Simulation summary

With r2SCAN, we obtain for NbPN3 (Amm2, orthorhombic) a visible light transmittance of a 10 nm film of 58 %, a spectral width of the hyperbolic regime of 0.78 eV and an average interband contribution to Im(ε) in the 800–2500 nm range of 0.01. With r2SCAN+rVV10, we obtain for BaSnSe2F (P4/nmm, tetragonal) a visible light transmittance of a 10 nm film of 51 %, a spectral width of the hyperbolic regime of 0.63 eV and an average interband contribution to Im(ε) in the 800–2500 nm range of 3.1. Calculations on K3Ag2Cl7 (I4/mmm, tetragonal) with r2SCAN+rVV10 yield a visible light transmittance of a 10 nm film of 92 %, a spectral width of the hyperbolic regime of 0.42 eV and an average interband contribution to Im(ε) in the 800–2500 nm range of 6.3. With r2SCAN, we obtain for Y2HfNbN4 (P2/m) a visible light transmittance of a 10 nm film of 61 %, a spectral width of the hyperbolic regime of 0.00 eV and an average interband contribution to Im(ε) in the 800–2500 nm range of 24. Calculations on Y5SeS5 (C2/m, monoclinic) with r2SCAN yield a visible light transmittance of a 10 nm film of 88 %, a spectral width of the hyperbolic regime of 0.00 eV and an average interband contribution to Im(ε) in the 800–2500 nm range of 8.6. Calculations on Sc2ZrAg (Imm2, orthorhombic) with r2SCAN yield a visible light transmittance of a 10 nm film of 25 %, a spectral width of the hyperbolic regime of 0.00 eV and an average interband contribution to Im(ε) in the 800–2500 nm range of 43. Calculations on Sc3Mg (P4/mmm, tetragonal) with r2SCAN yield a visible light transmittance of a 10 nm film of 33 %, a spectral width of the hyperbolic regime of 0.00 eV and an average interband contribution to Im(ε) in the 800–2500 nm range of 33. Calculations on Zn2In2F7 (C2/m) with r2SCAN yield a visible light transmittance of a 10 nm film of 94 %, a spectral width of the hyperbolic regime of 1.38 eV and an average interband contribution to Im(ε) in the 800–2500 nm range of 0.00.